Simulation summary

| Formula | Symmetry | Method | Modulus of the Eu atomic spin moment with SO coupling [μ_B] | Total spin magnetization with SOC [μB per formula unit] |
|---|---|---|---|---|
| EuCs2I4 | I4/mmm, No. 139 | r²SCAN+rVV10 | 6.88 | 6.98 |